Simulation summary

According to r2SCAN+rVV10, amorphous Al0.59Hf0.26Si0.15ON0.47 (remark: a learned potential made the glass) has a vibrational entropy at 300 K of 1.78 k_B per atom and a vibrational zero-point energy of 87.8 meV/atom.

According to DFT-r2SCAN, orthorhombic Sr2Pt3Au4 (Fmmm, no. 69) has an energy above hull (E_hull) of 27 meV/atom, a cohesive energy Ec of 4.45 eV/atom, a DOS at EF of 0.28 per eV per atom, an unrenormalised electronic heat capacity coefficient of 5.85 mJ/(mol K²), a theoretical density of 14.19 g/cm^3 and a ΔEf with SOC of -0.614 eV/atom.